DFT results

We ran r2SCAN on double perovskite Ca2AlNbO6 and found that its cell volume (Z = 2) is 221.2 Å³.
When La2FeInO6 (P2_1/c) is calculated with r2SCAN+U, the cell volume (20 atoms) is 264.0 Å³.
When Yb3Au2Te4 (F-43m) is calculated with r2SCAN+rVV10, the cell volume (72 atoms) is 2002 Å³.
We ran r2SCAN on LaAu3Al2 (Cmcm) and found that its cell volume is 491.3 Å³ and its number of atoms in the cell is 24.